First-principles data

Calculations on Ni2AuIn [Fm-3m] with r2SCAN yield a plasma frequency ωp of 6.20 eV, an rms Fermi velocity ⟨v_F²⟩^(1/2) of 6.15 ×10⁵ m/s and a figure of merit ρ0λ of 7.99 ×10⁻¹⁶ Ω m². With HSE06, we obtain for a complex of a selenium atom occupying a phosphorus lattice site and an oxygen atom occupying a phosphorus lattice site in zinc-blende InP [F-43m, cubic] (remark: the host may rearrange around O_P–Se_P(0)) a μ_spin(q = 0) of 0 μB. With r²SCAN+rVV10, we obtain for Rb2ZrAs2S6 [P-3] an average atomic basin volume of rubidium from Bader analysis of 27.5 Å^3, an average atomic basin volume of zirconium from Bader analysis of 12.7 Å^3, an average atomic basin volume of arsenic from Bader analysis of 19.9 Å^3 and an average atomic basin volume of sulfur from Bader analysis of 31.0 Å^3. Calculations on Sr2ZnPtO6 [P21/c] with r2SCAN yield a V/N of 12 Å³/atom.